DFT results

We ran HSE06 on LaAl3Br12 [P3121] and found that its theoretical least direct gap is 4.86 eV, its theoretical band gap with spin-orbit coupling is 4.77 eV and its theoretical least direct gap with spin-orbit coupling is 4.77 eV.

When lithium promethium dysprosium selenide (Li3Pm2DySe6) [C2/m, No. 12] is calculated with HSE06 (remark: 4f levels left out), the theoretical least direct gap is 2.77 eV.

When SrV2O5 [Pmmn] is calculated with HSE06, the theoretical least direct gap is 3.37 eV, the density is 4.15 g/cm³ and the energy above competing phases is -14 meV/atom.

We ran HSE06 on barium strontium iron nitride (BaSr2Fe2N4) [Immm, No. 71] and found that its theoretical least direct gap is 1.54 eV.

We ran HSE06 on Ba3P2F4 [P4/mmm] and found that its theoretical least direct gap is 0.55 eV and its theoretical band gap with spin-orbit coupling is 0.53 eV.

We ran HSE06 on CaRa2SeO6 [Fm-3m, No. 225] and found that its theoretical least direct gap is 3.90 eV, its theoretical band gap with spin-orbit coupling is 3.89 eV and its theoretical least direct gap with spin-orbit coupling is 3.89 eV.

When ordered K0.5Na0.5Br [R-3m, No. 166] is calculated with HSE06, the theoretical least direct gap is 5.53 eV, the theoretical band gap with spin-orbit coupling is 5.36 eV and the theoretical least direct gap with spin-orbit coupling is 5.36 eV.

When KMnC3N3 [P21/c, No. 14] is calculated with HSE06, the theoretical least direct gap is 2.14 eV.

We ran HSE06 on Na2Rb2SiO4 [Pbca, No. 61] and found that its theoretical least direct gap is 4.81 eV and its theoretical band gap with spin-orbit coupling is 4.81 eV.

We ran HSE06 on Rb3SbS3 [P213, No. 198] and found that its theoretical least direct gap is 3.66 eV, its theoretical band gap with spin-orbit coupling is 3.53 eV and its theoretical least direct gap with spin-orbit coupling is 3.61 eV.

We ran HSE06 on Cs2U3HfO12 [R-3m] and found that its theoretical least direct gap is 3.72 eV, its theoretical band gap with spin-orbit coupling is 3.17 eV and its theoretical least direct gap with spin-orbit coupling is 3.22 eV.

We ran GW (G₀W₀@r2SCAN) on Ca3Zr2O7 [Cmcm] and found that its theoretical least direct gap is 5.77 eV, its quasiparticle weight at valence top is 0.76, its quasiparticle weight at conduction bottom is 0.82, its theoretical band gap with spin-orbit coupling is 5.76 eV and its theoretical least direct gap with spin-orbit coupling is 5.76 eV.

We ran HSE06 on Rb2Li2ThTe4 [C2/m] and found that its theoretical least direct gap is 2.06 eV, its theoretical band gap with spin-orbit coupling is 1.84 eV and its theoretical least direct gap with spin-orbit coupling is 1.84 eV.

We ran r2SCAN on hafnium zirconium platinum antimonide (HfZr2Pt4Sb4) [I-42m, No. 121] and found that its theoretical least direct gap is 1.64 eV and its theoretical band gap with spin-orbit coupling is 0.93 eV.

We ran HSE06 on RhEu2SbO7 [Imma, No. 74] and found that its theoretical least direct gap is 0.50 eV.

We ran HSE06 on C6H8BN3 [Cc, No. 9] and found that its theoretical least direct gap is 2.97 eV.